Calculated properties

Within r2SCANh, AgBO2 (Cc, no. 9) is found to have a unit cell volume of 232.6 Å³ and a number of atoms in the cell of 16.
Y6Ga2Al (Immm) was studied in r²SCAN, where its unit cell volume equals 979.9 Å³, its number of formula units Z equals 4 and its volume per atom equals 27.22 Å³.
HfTi2Pt4As4 (I-42m, no. 121) was studied in PET-MAD-S 1.6 (machine-learned potential), where its unit cell volume equals 434.6 Å³ and its number of atoms in the cell equals 22.
Within LAK, MgSiO3 (Cm, no. 8) is found to have a unit cell volume of 205.9 Å³ and a number of atoms in the cell of 20.